- AlZnAsSe (#160), V(As)⁰, As-rich: DFT (r2SCAN) (remark: ends as Zn on As's site beside a vacancy of Zn) defect formation energy (no ionic relaxation) 5.09 eV, total magnetic moment change ΔM 1 μB
- Ba2Pd2Al3 (C2/m), neutral Ba vacancy, Ba-rich: DFT (r2SCAN) defect formation energy (no ionic relaxation) 2.02 eV, total magnetic moment change ΔM 0.0 μB
- Cu3GeO2(PO4)2 (P21/m), neutral P vacancy, site 2e at 0.5 0.25 0.13, P-rich: DFT (r2SCAN) defect formation energy (no ionic relaxation) 15.05 eV, total magnetic moment change ΔM 1 μB
- rhombohedral graphite (C) (R-3m), neutral C vacancy, C-rich: r2SCAN+rVV10 defect formation energy (no ionic relaxation) 8.72 eV, total magnetic moment change ΔM 0.0 μB
- V2Ti2C3 (#12), v(Ti)⁰, Ti-rich: DFT (r2SCAN) defect formation energy (no ionic relaxation) 6.71 eV
- Cu4ScY3 (#123), V(Sc)⁰, Sc-rich: DFT (r2SCAN) defect formation energy (no ionic relaxation) 2.91 eV
- Co4SmB4 (#86), V(Co)⁰, Co-rich: DFT (r2SCAN) defect formation energy (no ionic relaxation) 2.71 eV, change in total magnetic moment excluding 4f moments 1.5 μB
- L12 TaIr3 (Pm-3m), neutral Ta vacancy, Ta-rich: DFT (r2SCAN) defect formation energy (no ionic relaxation) 5.14 eV, total magnetic moment change ΔM 0.0 μB
- zinc-blende boron monophosphide, V(B)⁰, B-rich: DFT (r2SCAN) defect formation energy (no ionic relaxation) 4.38 eV, total magnetic moment change ΔM 3 μB
- monoclinic zirconium(IV) oxide (#14), V(O)⁰, site 4e at 0.05 0.74 0.52, O-rich: DFT (r2SCAN) defect formation energy (no ionic relaxation) 6.58 eV, total magnetic moment change ΔM 0.0 μB
- CrUB4 (#55), V(Cr)⁰, Cr-rich: DFT (r2SCAN) defect formation energy (no ionic relaxation) 2.64 eV, total magnetic moment change ΔM 2.5 μB
- ZnSrPF (#129), V(Sr)⁰, Sr-rich: DFT (r2SCAN) defect formation energy (no ionic relaxation) 6.45 eV, total magnetic moment change ΔM 0.0 μB
- FeBiBa2Se5 (#62), V(Ba)⁰, Ba-rich: r2SCAN+rVV10 defect formation energy (no ionic relaxation) 7.49 eV, total magnetic moment change ΔM 0.0 μB